Calculated properties

Co1 Ni1 Zn2 (P4/mmm); DFT (r2SCAN); M_tot 0.00 μB per formula unit
Ga1 La3 O1 (Pm-3m); r2SCAN+rVV10; M_tot 0.00 μB per formula unit
K1 Na2 Nb1 O14 P3 Sb1 (Cc); DFT (r2SCAN); M_tot 0.00 μB per formula unit
Fe8 O28 P7 V1 (P1); r2SCAN+U; M_tot 0.00 μB per formula unit
Ba2 Cl6 Mg1 (P-62m); r2SCAN+rVV10; M_tot 0.00 μB per formula unit
Br4 Cu3 Tl1 (I-42m); r2SCAN+rVV10; M_tot 0.00 μB per formula unit
Rh1 Ti1 (P4/mmm); HSEsol (remark: in its own antiferromagnetic order); M_tot 0.00 μB per formula unit
Ge3 La1 V1 (P6_3/mmc); r2SCAN+rVV10; M_tot 0.00 μB per formula unit
Sr2Co4GaSi3 (P4mm); DFT (r2SCAN) (remark: the magnetic order is undecided); M_tot 0.00 μB per formula unit
Be1 Si2 Tc2 (I4/mmm); DFT (r2SCAN); M_tot 0.00 μB per formula unit
Au3 Na3 Sb2 (R-3m); r2SCAN+rVV10; M_tot 0.00 μB per formula unit
Au1 Ca1 N1 (P4_2/mmc); DFT (r2SCAN); M_tot 0.00 μB per formula unit